First-principles data

* La4Sn3PbO4 in I4mm: TM ΔE_mix vs. P4/nmm LaSnO and P4/nmm LaPbO 2.090 meV/atom